Calculated properties

| Formula | Symmetry | Functional | Result | experiment |
|---|---|---|---|---|
| BaCr5S8 | C2/m | r2SCAN | energy above hull 23 meV/atom; cohesive energy 4.31 eV/atom; states at Fermi level 0.55 per eV per atom; unenhanced Sommerfeld coefficient 18.2 mJ/(mol K²); density 4.20 g/cm³ | - |
| monoclinic Sn6Te5Se | C2/m | r2SCAN+rVV10 | energy above hull 15 meV/atom; cohesive energy 3.30 eV/atom; states at Fermi level 0.006 per eV per atom; unenhanced Sommerfeld coefficient 0.17 mJ/(mol K²); density 6.41 g/cm³; formation energy with spin-orbit coupling -0.289 eV/atom | - |
| face-centered cubic elemental lead (Pb) | - | r2SCAN | energy above hull 0.0 meV/atom; cohesive energy 2.82 eV/atom; states at Fermi level 0.49 per eV per atom; unenhanced Sommerfeld coefficient 1.16 mJ/(mol K²); density 11.03 g/cm³ | cohesive energy = 195 kJ/mol (atomisation enthalpy), Sommerfeld coefficient = 3.04 mJ/(mol K²) (low-temperature specific heat), density = 11.34 g/cm³ (at STP) |
| monoclinic Pd4Zr2HfAs4 | Pm | r2SCAN | energy above hull 0.0 meV/atom; cohesive energy 5.05 eV/atom; states at Fermi level 0.10 per eV per atom; unenhanced Sommerfeld coefficient 2.6 mJ/(mol K²); density 9.04 g/cm³; formation energy with spin-orbit coupling -0.902 eV/atom | - |
| tetragonal NiCu3S4 | I-42m | r2SCAN | energy above hull 21 meV/atom; cohesive energy 3.84 eV/atom; states at Fermi level 0.73 per eV per atom; unenhanced Sommerfeld coefficient 13.76 mJ/(mol K²); density 4.59 g/cm³ | - |
| tetragonal AlInPd5 | P4/mmm | r2SCAN | energy above hull 87 meV/atom; cohesive energy 4.34 eV/atom; states at Fermi level 0.31 per eV per atom; unenhanced Sommerfeld coefficient 5.11 mJ/(mol K²); density 9.95 g/cm³ | - |
| orthorhombic PtPdRh | Pmmn | r2SCAN | energy above hull 12 meV/atom; cohesive energy 5.09 eV/atom; states at Fermi level 1.57 per eV per atom; unenhanced Sommerfeld coefficient 11.13 mJ/(mol K²); density 15.32 g/cm³; formation energy with spin-orbit coupling -0.023 eV/atom | - |
| rhombohedral Fe9ZrLa2 | R-3m | r2SCAN | energy above hull 178 meV/atom; cohesive energy 4.51 eV/atom; states at Fermi level 0.79 per eV per atom; unenhanced Sommerfeld coefficient 22.2 mJ/(mol K²); density 7.60 g/cm³ | - |
| orthorhombic Au3CuBa4 | Pmm2 | r2SCAN | energy above hull 25 meV/atom; cohesive energy 3.37 eV/atom; states at Fermi level 0.73 per eV per atom; unenhanced Sommerfeld coefficient 13.68 mJ/(mol K²); density 7.45 g/cm³; formation energy with spin-orbit coupling -0.581 eV/atom | - |
| tetragonal CoMnYP2 | I-4m2 | r2SCAN | energy above hull 181 meV/atom; cohesive energy 4.72 eV/atom; states at Fermi level 0.36 per eV per atom; unenhanced Sommerfeld coefficient 4.20 mJ/(mol K²); density 6.32 g/cm³ | - |
| tetragonal BiAu2Pd | P4/mmm | r2SCAN | energy above hull 129 meV/atom; cohesive energy 3.33 eV/atom; states at Fermi level 0.36 per eV per atom; unenhanced Sommerfeld coefficient 3.36 mJ/(mol K²); density 14.94 g/cm³; formation energy with spin-orbit coupling 0.030 eV/atom | - |
| orthorhombic NiCr3V4 | Pmmm | r2SCAN | energy above hull 44 meV/atom; cohesive energy 4.27 eV/atom; states at Fermi level 0.67 per eV per atom; unenhanced Sommerfeld coefficient 12.56 mJ/(mol K²); density 6.89 g/cm³ | - |
| Ca2IrIn3 | P63/mmc | r2SCAN | energy above hull 41 meV/atom; cohesive energy 3.62 eV/atom; states at Fermi level 0.45 per eV per atom; unenhanced Sommerfeld coefficient 6.42 mJ/(mol K²); density 7.40 g/cm³; formation energy with spin-orbit coupling -0.545 eV/atom | - |
| orthorhombic ScLa3Si2 | Immm | r2SCAN | energy above hull 73 meV/atom; cohesive energy 4.77 eV/atom; states at Fermi level 0.74 per eV per atom; unenhanced Sommerfeld coefficient 10.38 mJ/(mol K²); density 5.13 g/cm³ | - |
| tetragonal Ir2Ti2Ca | I4/mmm | r2SCAN | energy above hull 0.0 meV/atom; cohesive energy 5.93 eV/atom; states at Fermi level 0.80 per eV per atom; unenhanced Sommerfeld coefficient 9.45 mJ/(mol K²); density 8.92 g/cm³; formation energy with spin-orbit coupling -0.792 eV/atom | - |
| orthorhombic NiFe4 | Fmmm | r2SCAN | energy above hull 36 meV/atom; cohesive energy 4.68 eV/atom; states at Fermi level 0.77 per eV per atom; unenhanced Sommerfeld coefficient 9.15 mJ/(mol K²); density 8.13 g/cm³ | - |
| monoclinic Zn3Ir2Sr4 | C2/m | r2SCAN | energy above hull 54 meV/atom; cohesive energy 3.16 eV/atom; states at Fermi level 0.52 per eV per atom; unenhanced Sommerfeld coefficient 11.07 mJ/(mol K²); density 6.40 g/cm³; formation energy with spin-orbit coupling -0.278 eV/atom | - |
| CaCo2Ga9 | P6/mmm | r2SCAN | energy above hull 14 meV/atom; cohesive energy 3.37 eV/atom; states at Fermi level 0.15 per eV per atom; unenhanced Sommerfeld coefficient 4.2 mJ/(mol K²); density 6.51 g/cm³ | - |
| monoclinic Zn3Cu6Fe | P2_1/m | r2SCAN | energy above hull 57 meV/atom; cohesive energy 3.27 eV/atom; states at Fermi level 0.34 per eV per atom; unenhanced Sommerfeld coefficient 7.9 mJ/(mol K²); density 8.69 g/cm³ | - |
| tetragonal Rh2NiTi | P4/mmm | r2SCAN | energy above hull 3 meV/atom; cohesive energy 5.67 eV/atom; states at Fermi level 0.79 per eV per atom; unenhanced Sommerfeld coefficient 7.48 mJ/(mol K²); density 9.87 g/cm³ | - |
| monoclinic Al2GaAu8 | C2/m | r2SCAN | energy above hull 23 meV/atom; cohesive energy 3.61 eV/atom; states at Fermi level 0.21 per eV per atom; unenhanced Sommerfeld coefficient 5.5 mJ/(mol K²); density 14.86 g/cm³; formation energy with spin-orbit coupling -0.218 eV/atom | - |
| Cu2Sb2S5 | C2/m | r2SCAN+rVV10 | energy above hull 103 meV/atom; cohesive energy 3.46 eV/atom; states at Fermi level 0.55 per eV per atom; unenhanced Sommerfeld coefficient 11.70 mJ/(mol K²); density 4.53 g/cm³; formation energy with spin-orbit coupling -0.207 eV/atom | - |
| MnRh5Ga4 | P4/mmm | r2SCAN | energy above hull 30 meV/atom; cohesive energy 4.89 eV/atom; states at Fermi level 0.19 per eV per atom; unenhanced Sommerfeld coefficient 4.6 mJ/(mol K²); density 10.33 g/cm³ | - |
| monoclinic Zn3Au6Sr | P2_1/c | r2SCAN | energy above hull 53 meV/atom; cohesive energy 3.03 eV/atom; states at Fermi level 0.28 per eV per atom; unenhanced Sommerfeld coefficient 6.7 mJ/(mol K²); density 12.86 g/cm³; formation energy with spin-orbit coupling -0.361 eV/atom | - |